Task: estimate the r2SCAN + SOC result for holes in the valence band of Ruddlesden-Popper Ba2SnO4.
Answer: Seebeck coefficient at room temperature and a carrier concentration of 1e+18 cm⁻³ 726 μV K⁻¹, Seebeck coefficient at room temperature and a carrier concentration of 1e+19 cm⁻³ 528 μV K⁻¹, Seebeck coefficient at room temperature and a carrier concentration of 1e+20 cm⁻³ 332 μV K⁻¹ and Seebeck coefficient at room temperature and a carrier concentration of 1e+21 cm⁻³ 152 μV K⁻¹

Q: What does HSE06 + SOC give for holes in the valence band of ScGaO3 [No. 194]?
A: The Seebeck coefficient at room temperature and a carrier concentration of 1e+18 cm⁻³ is 578 μV K⁻¹, the Seebeck coefficient at room temperature and a carrier concentration of 1e+19 cm⁻³ is 381 μV K⁻¹, the Seebeck coefficient at room temperature and a carrier concentration of 1e+20 cm⁻³ is 198 μV K⁻¹ and the Seebeck coefficient at room temperature and a carrier concentration of 1e+21 cm⁻³ is 82 μV K⁻¹.

Task: estimate the HSE06 + SOC result for holes in the valence band of Zr2Ni2GaBi [No. 122].
Answer: Seebeck coefficient at room temperature and a carrier concentration of 1e+18 cm⁻³ 615 μV K⁻¹, Seebeck coefficient at room temperature and a carrier concentration of 1e+19 cm⁻³ 418 μV K⁻¹, Seebeck coefficient at room temperature and a carrier concentration of 1e+20 cm⁻³ 228 μV K⁻¹ and Seebeck coefficient at room temperature and a carrier concentration of 1e+21 cm⁻³ 70 μV K⁻¹

Task: estimate the r2SCAN + SOC result for holes in the valence band of LaYO2(O2) [No. 8].
Answer: Seebeck coefficient at room temperature and a carrier concentration of 1e+18 cm⁻³ 738 μV K⁻¹, Seebeck coefficient at room temperature and a carrier concentration of 1e+19 cm⁻³ 540 μV K⁻¹, Seebeck coefficient at room temperature and a carrier concentration of 1e+20 cm⁻³ 345 μV K⁻¹ and Seebeck coefficient at room temperature and a carrier concentration of 1e+21 cm⁻³ 174 μV K⁻¹

Q: What does HSE06 + SOC give for holes in the valence band of Co2Si-type Sr2Ge?
A: The Seebeck coefficient at room temperature and a carrier concentration of 1e+18 cm⁻³ is 504 μV K⁻¹, the Seebeck coefficient at room temperature and a carrier concentration of 1e+19 cm⁻³ is 307 μV K⁻¹, the Seebeck coefficient at room temperature and a carrier concentration of 1e+20 cm⁻³ is 131 μV K⁻¹ and the Seebeck coefficient at room temperature and a carrier concentration of 1e+21 cm⁻³ is 37 μV K⁻¹.

Q: What does HSE06 + SOC give for holes in the valence band of LaOSe [No. 64]?
A: The Seebeck coefficient at room temperature and a carrier concentration of 1e+18 cm⁻³ is 510 μV K⁻¹, the Seebeck coefficient at room temperature and a carrier concentration of 1e+19 cm⁻³ is 313 μV K⁻¹, the Seebeck coefficient at room temperature and a carrier concentration of 1e+20 cm⁻³ is 124 μV K⁻¹ and the Seebeck coefficient at room temperature and a carrier concentration of 1e+21 cm⁻³ is 15 μV K⁻¹.

Task: estimate the r2SCAN + SOC result for negative charge carriers (e⁻) in BiB2O4F [No. 145].
Answer: Seebeck coefficient at room temperature and a carrier concentration of 1e+18 cm⁻³ -688 μV K⁻¹, Seebeck coefficient at room temperature and a carrier concentration of 1e+19 cm⁻³ -490 μV K⁻¹, Seebeck coefficient at room temperature and a carrier concentration of 1e+20 cm⁻³ -292 μV K⁻¹ and Seebeck coefficient at room temperature and a carrier concentration of 1e+21 cm⁻³ -102 μV K⁻¹

Q: What does r2SCAN + SOC give for negative charge carriers (e⁻) in Ca3Si2O7 [No. 46]?
A: The Seebeck coefficient at room temperature and a carrier concentration of 1e+18 cm⁻³ is -409 μV K⁻¹, the Seebeck coefficient at room temperature and a carrier concentration of 1e+19 cm⁻³ is -218 μV K⁻¹ and the Seebeck coefficient at room temperature and a carrier concentration of 1e+20 cm⁻³ is -71 μV K⁻¹.